Calculated properties

Q: What does r²SCAN give for orthorhombic Ga2Pt5Zn (Cmmm)?
A: The mean energy of a set of vacancies is 0.82 eV.

Task: estimate the r²SCAN result for monoclinic Au2MnPd6 (C2/m).
Answer: elastic constant (C44) 77.2 GPa, elastic constant (C55) 46.5 GPa, elastic constant (C66) 77.5 GPa, elastic constant (C15) 21.4 GPa, elastic constant (C25) -2.1 GPa and elastic constant (C35) -26.6 GPa

Task: estimate the r²SCAN result for rhombohedral cesium uranyl nitrate (CsUO2(NO3)3) (R-3c).
Answer: nearest neighbours (N–O) 1.21 Å, nearest neighbours (U–O) 1.77 Å and nearest neighbours (Cs–O) 3.11 Å

Q: What does HSE give for orthorhombic H3STl (Pmc21)?
A: The calculated least direct gap is 3.17 eV, the calculated band gap with spin-orbit coupling is 2.32 eV and the calculated least direct gap with spin-orbit coupling is 2.73 eV.

Q: What does r2SCAN+U+rVV10 give for monoclinic C2H7MnO8P (P21/c)?
A: The hole density of states mass is 13 m_e, the effective density of valence states at 300 K is 1.2e+21 per cm³ and the distance to the next valence band of its spin is 0.01 eV.

Task: estimate the r2SCAN+U result for trigonal As2CsO8Pu (P-3).
Answer: field gradient Vzz (Cs) 9.35 ×10²¹ V/m², field gradient's asymmetry (Cs) 0.00, quadrupole coupling size (Cs) 0.775 MHz, highest NQR line (Cs) 0.166 MHz, field gradient Vzz (As) -11.7 ×10²¹ V/m² and field gradient's asymmetry (As) 0.00

Task: estimate the r2SCAN+U result for triclinic Co3Cu3O16Te2 (P1).
Answer: density 5.68 g/cm³ and formation energy with spin-orbit coupling -0.837 eV/atom

Q: What does r2SCAN+rVV10 give for monoclinic Dy2K3S6Sm (C2/m)?
A: The hole mass (along b) is 0.65 m_e, the hole mass (along a) is 0.65 m_e and the hole mass (normal to the ab plane) is 3.6 m_e.

Task: estimate the r2SCAN shifted to the HSE06 gap result for Cs3NaOs2O9 (P63/mmc).
Answer: refractive index at long wavelengths 2.69, electronic permittivity 7.24, birefringence at long wavelengths 1.194, birefringence at 589 nm 2.032, onset of direct absorption at 1 per μm 0.91 eV and calculated onset above band gap 0.00 eV

Task: estimate the PBEsol+DMFT at 600 K with a fixed double counting result for triclinic C14CaS4Ti2 (P-1) (double counting: fixed, bands: pbesol, kelvin: 600).
Answer: magnetic ions' share of the states at the poorer edge of the gap by DMFT, taken as 0 if there is no gap or a wide band sets it 0.00 %

Q: What does PBEsol+DMFT give for FePd2Cu (P4/mmm)?
A: The largest lasting moment of a d shell in the paramagnet is 2.881 μB and the largest instantaneous moment of a d shell is 3.005 μB.

Q: What does r2SCAN+rVV10 give for monoclinic AgPaS4Tl2 (P2/m)?
A: The distance to the next valence band is 0.45 eV.

Q: What does r²SCAN give for orthorhombic Cu4Sc2Si4Y (Immm) (remark: metallic, and in good metals electrons carry most of the heat)?
A: The bulk over shear modulus is 1.40, the longitudinal sound speed is 6.73 km/s, the transverse sound speed is 4.07 km/s, the mean sound speed is 4.50 km/s, the Debye temperature is 538 K and the minimum lattice thermal conductivity is 1.3 W/(m K).

Q: What does r²SCAN give for tetragonal BeCd3Te4 (P-4m2)?
A: The density is 5.579 g/cm³, the mean distance to the nearest neighbour is 2.716 Å, the lattice constant a is 4.436 Å, the lattice constant c is 12.96 Å and the mean distance from the Cd site to its 4 nearest neighbours is 2.818 Å.

Q: What does r2SCAN + spin-orbit coupling give for hole carriers in rhombohedral cesium metaborate (CsBO2) (R-3c) (remark: The holes are so heavy that they may hop rather than move in bands, which the calculation assumes)?
A: The Seebeck coefficient at 900 K (doping 1e+18 per cm³) is 791 μV/K, the Seebeck coefficient at 900 K (doping 1e+19 per cm³) is 593 μV/K, the Seebeck coefficient at 900 K (doping 1e+20 per cm³) is 394 μV/K and the Seebeck coefficient at 900 K (doping 1e+21 per cm³) is 188 μV/K.

Task: estimate the DD-RSH-CAM with spin-orbit coupling result for monoclinic AlBaO6TiY (Pc).
Answer: calculated band gap 4.4 eV

Q: What does r²SCAN give for triclinic K2Ni2S4Zr (P-1)?
A: The distance to the next valence band of its spin is 0.30 eV.

Task: estimate the r2SCAN with HSE06 band edges result for cobalt incorporated on the carbon sublattice in orthorhombic CN4Si2 (Aea2).
Answer: unpaired electrons (charge 0) 3, unpaired electrons (charge -2) 3 and unpaired electrons (charge -3) 2

Task: estimate the r²SCAN result for orthorhombic Ga6YZn6 (Immm).
Answer: resistivity times mean free path along worst axis 16.5 ×10⁻¹⁶ Ω m²

Task: estimate the r2SCAN+rVV10 with HSE06 band edges result for La2O3(0001) (P-3m1) with a Lu2Si2O7(110) (C2/m) overlayer.
Answer: valence offset (film less substrate) -1.17 eV and conduction offset (film less substrate) 0.282 eV

Task: estimate the r²SCAN result for tetragonal BaMgRhSi (P4/nmm).
Answer: wavelength (dip in reflectance) 480 nm and reflectance (dip in reflectance) 38 %

Task: estimate the r²SCAN result for La10In3Te3 (P-62m).
Answer: electrons per atom (filled shells, In 5p) 2.3, band centre from the Fermi level (filled shells, In 5p) -0.96 eV, electrons per atom (filled shells, Te 5s) 1.6, band centre from the Fermi level (filled shells, Te 5s) -12.05 eV, electrons per atom (filled shells, Te 5p) 4.2 and band centre from the Fermi level (filled shells, Te 5p) -3.90 eV

Task: estimate the r²SCAN result for orthorhombic GaO12ScTa2Ti2 (Cmm2).
Answer: density 6.41 g/cm³, energy above competing phases 30 meV/atom and cohesive energy 6.81 eV/atom

Task: estimate the r²SCAN result for Cu2Au3In (Cmmm).
Answer: permittivity at 633 nm (ε1) -9.8 and permittivity at 633 nm (ε2) 7.2